DFT results

TlSe-type InGaTe2 (space group I4/mcm) was studied in r2SCAN+rVV10, where its elastic constant (C11) equals 36.8 GPa, its elastic constant (C12) equals 13.8 GPa, its elastic constant (C13) equals 17.3 GPa, its elastic constant (C33) equals 69.7 GPa, its elastic constant (C44) equals 18.9 GPa and its elastic constant (C66) equals 16.5 GPa.
Within r2SCAN + SOC, SrCa4Te5 (space group I4/mmm) is found to have a undoped conductivity over relaxation time (900 K) of 0.00024 ×10¹⁸ per Ω m s.
Within r2SCAN+rVV10, an In2TeS5(2 0 1) slab (space group Pnma) is found to have a surface energy of 0.42 J/m².
Within DD-RSH-CAM, the O_i defect in mazorite (Ba3(PO4)2) is found to have a transition level above valence band (+2/+1) of 1.86 eV, a transition level below conduction band (+2/+1) of 7.20 eV, a transition level above valence band (+1/0) of 2.29 eV, a transition level below conduction band (+1/0) of 6.76 eV, a transition level above valence band (0/-1) of 4.54 eV and a transition level below conduction band (0/-1) of 4.51 eV.
GeSiS4 (space group I-4) was studied in r2SCAN (remark: signs depend on the cell's orientation), where its piezoelectric strain coefficient (d14) equals 0.3 pC/N, its piezoelectric strain coefficient (d15) equals 0.2 pC/N, its piezoelectric strain coefficient (d31) equals -0.2 pC/N and its piezoelectric strain coefficient (d36) equals 10.3 pC/N.
CaY3 (space group P-6m2) was studied in r2SCAN+rVV10, where its density equals 3.65 g/cm³, its energy above competing phases equals 40 meV/atom, its cohesive energy equals 3.77 eV/atom and its states at Fermi level equals 0.73 per eV per atom.
Within LDA, the Fe_Ga defect (next to 4 N) in Ga5AlN4P2 (space group R3) (1 in 10) is found to have a net spin moment of the cell of 4.959 μB and a largest spin moment on one atom of 3.626 μB.
Within r2SCAN, Sc2MnGe2 (space group C2/m) is found to have an elastic constant (C44) of 67.6 GPa, an elastic constant (C55) of 64.2 GPa, an elastic constant (C66) of 76.5 GPa, an elastic constant (C15) of -3.3 GPa, an elastic constant (C25) of -0.7 GPa and an elastic constant (C35) of 4.9 GPa.
Within r2SCAN, Nb2V3Mo2 (space group R-3m) is found to have a volume of 15.2 Å³ per atom.
Within r2SCAN, LiHgNpO5 (space group C2/c) is found to have an elastic constant (C11) of 68.9 GPa, an elastic constant (C12) of 36.6 GPa, an elastic constant (C13) of 44.9 GPa, an elastic constant (C22) of 91.8 GPa, an elastic constant (C23) of 44.5 GPa and an elastic constant (C33) of 106 GPa.
A hole trapped by its own lattice distortion in CaGa2Se4 (space group I422) was studied in r2SCAN+rVV10 (remark: no self-trapped carrier was found), where its trapping energy equals 0.00 eV.
The (010) surface of Cd3HgS4 (space group Pmn21) (14.3 Å film) was studied in HSE06, where its surface ionization energy equals 6.47 eV.
Within r2SCAN, Sr2Ag3InSn4 (space group P-4m2) is found to have a bulk modulus of 56 GPa.
FeNbTe2 (space group P21/c) was studied in r2SCAN+rVV10, where its theoretical band gap with spin-orbit coupling equals 0.00 eV.
Within r2SCAN+rVV10, amorphous AsTeSe (atomic ratio As:Te:Se = 22:66:12) (remark: a learned potential made the glass) is found to have a density of 5.435 g/cm³, a Young's modulus of 19.891 GPa, a mean coordination of 2.367, a mean bond length of 2.696 Å and a formation energy of 0.097 eV/atom.
PtSbI (space group P-1) was studied in r2SCAN+rVV10, where its density equals 8.52 g/cm³, its energy above competing phases equals 34 meV/atom and its cohesive energy equals 3.80 eV/atom.
Within r2SCAN, Ca5Ti2N6 (space group C2/c) is found to have an energy above hull of 71 meV/atom, a cohesive energy of 5.10 eV/atom and a density of 3.04 g/cm³.
Within r2SCAN, Ni3Sn4 on H-terminated diamond(001) is found to have an interface energy of 0.69 J/m².
FeGaGe (space group Fddd) was studied in r2SCAN, where its largest atomic moment equals 2.09 μB, its magnetisation equals 0.52 T, its size of the spin polarisation at Fermi level equals 18 % and its lead of parallel spins over the best other order equals 8 meV per magnetic atom.
Within r2SCAN+U, a Na6MnO4(11-20) slab (space group P63mc) (terminated by Na (out of NaO) over O (out of NaO) and Na) is found to have a filled surface states above valence top of 0.24 eV, an empty surface states below conduction bottom of 0.47 eV and a tensile surface stress averaged over directions of 0.1 N/m.
Within HSE06, CuAlTeSe (space group Cc) is found to have a theoretical band gap of 2.17 eV.
Within r2SCAN, Reuss's bound at 300 K, Hf6C2N5 (space group C2/m) is found to have a Reuss bulk modulus at 300 K by r2SCAN of 231.0 GPa.
Within r2SCAN with HSE06 band edges, the N_i defect in Sr2(CN2)Cl2 (space group C2/m) (in the growth that favours it most) is found to have a formation energy with Fermi level at valence band top (charge +1) of 1.45 eV, a formation energy with Fermi level at valence band top (charge 0) of 4.38 eV, a formation energy with Fermi level at valence band top (charge -1) of 7.53 eV and a formation energy with Fermi level at valence band top (charge -2) of 11.50 eV.
BeAg2PbTe3Se (space group P1) was studied in PET-OMAD-S (machine-learned potential), where its volume equals 28.7 Å³ per atom.